Computed values

| crystal | space group | system | method | remark | result |
|---|---|---|---|---|---|
| CrCuBaTe3 | P2_1/m, monoclinic | evaluated at temperature T = 300 K | r²SCAN+rVV10 | - | frequency ω at which the normalized cumulative κL of 100 nm grains reaches 50% 42 cm-1; frequency ω at which the normalized cumulative κL of 100 nm grains reaches 90% 93 cm-1 |
| Cs2LiInSb2 | Ibam | - | r²SCAN+rVV10 shifted to the HSE06 gap | - | theoretical absorption onset energy minus bandgap 0.63 eV; photon energy hν at the 10 per micron onset of direct absorption 2.18 eV; α_dir(589 nm) 8.6 per μm; maximum theoretical PV efficiency for a 0.5-micrometer-thick absorber (direct absorption only) 17.3 % |
| Zn3HgS4 | Pmn2_1, orthorhombic | (110) face, HgS-terminated, with ZnS beneath, from the bulk band edges | DFT-HSE06 | - | surface electron affinity 4.03 eV |
| FeMgLa2O6 | C2/m, monoclinic | - | r²SCAN+U | - | electron effective mass at 19° from the c axis 23 m0; electron effective mass me* along the b direction 29 m0 |
| Y5O10Te2Br3 | C2/m, monoclinic | - | DFT-r2SCAN | - | Te-site Vzz -48.3 ×10²¹ V/m²; electric field gradient asymmetry η at the tellurium nucleus 0.17 |
| ZrIrSb | F-43m | - | DFT-r2SCAN | - | position of the strongest infrared absorption band 169 cm-1; intensity of the strongest IR band 458 km/mol; total integrated IR intensity 788 km/mol; highest polar LO phonon frequency 225 cm-1 |
| GeW17Se36 | P-6m2, hexagonal | - | r²SCAN+rVV10 | - | E_f -0.54 eV/atom |
| Lu2TiO5 | C2/c | - | DFT-r2SCAN | - | mean atoms-in-molecules (AIM) charge on Lu 2.19 e; mean atoms-in-molecules (AIM) charge on Ti 2.37 e; mean atoms-in-molecules (AIM) charge on O -1.35 e |
| Zn6CuRhSr2 | Fm-3m, cubic | - | DFT-r2SCAN | - | imaginary dielectric function ε2 (interband only) at 0.5 eV 30; imaginary dielectric function ε2 (interband only) at 0.75 eV 22; imaginary dielectric function ε2 (interband only) at 1 eV 20; imaginary dielectric function ε2 (interband only) at 1.25 eV 25; imaginary dielectric function ε2 (interband only) at 1.5 eV 16; imaginary dielectric function ε2 (interband only) at 2 eV 14 |
| Na2SmSbS4 | P2/m | - | DFT-r2SCAN | 4f levels left out | theoretical bandgap energy 1.69 eV |
| Fr3IBr2 | P-3m1, trigonal | - | r²SCAN+rVV10 | - | average Bader volume of Fr 46.8 Å^3; average Bader volume of I 62.9 Å^3; average Bader volume of Br 48.8 Å^3 |
| Cd2Fr2Te2S | C2/m, monoclinic | - | r²SCAN+rVV10 | - | electron effective mass me* along the b direction 0.19 m0; electron effective mass at 9° from the a axis 0.22 m0; me* (9° from c*) 0.30 m0 |
| Co5ZrHf4 | P4/mmm, tetragonal | - | DFT-r2SCAN | - | elastic constant C11 261 GPa; elastic constant C12 91.3 GPa; elastic constant C13 90.2 GPa; elastic constant C33 263 GPa; elastic constant C44 78.5 GPa; elastic constant C66 79.0 GPa |
| CdF2 (cadmium difluoride) | P4_2/mnm, tetragonal | (110) face, d_slab = 10.8 Å | DFT-HSE06 | - | average nearest-neighbor distance 2.192 angstrom; geometric slab thickness excluding atomic radii 9.928 angstrom; shortest interatomic contact 2.141 angstrom |
| AlZnSr3 | Cmcm, orthorhombic | - | r²SCAN+rVV10 | - | Zn-site Vzz -0.30 ×10²¹ V/m²; electric field gradient asymmetry η at the zinc nucleus 0.11; Zn quadrupolar coupling magnitude 0.880 MHz; highest NQR transition frequency for Zn 0.263 MHz; Al-site Vzz 0.41 ×10²¹ V/m²; electric field gradient asymmetry η at the aluminum nucleus 0.27 |
| Pt3OsTh2Si4 | P-4m2, tetragonal | 189Os Mössbauer spectroscopy | DFT-r2SCAN | - | Os IS (vs. 189Ir source) 0.36 mm/s |